DFT results

[r²SCAN] Mo3RuCN [C2, No. 5]: unit cell volume = 143.8 Å³, number of atoms in the cell = 12, volume per atom = 11.98 Å³